* Al₂CaO₄ [P2₁/m]: HSE bulk modulus K at the HSE06 level 168 GPa, shear modulus calculated with the HSE06 hybrid functional 99 GPa, elastic modulus E at the HSE06 level 248 GPa